[derived from r2SCAN and from the RPA on formation and cohesion (on r2SCAN's orbitals)] cubic Mg2Ni6B (magnesium nickel boride) (Fm-3m): heat of formation per volume by the RPA = 3.31 kJ/cm³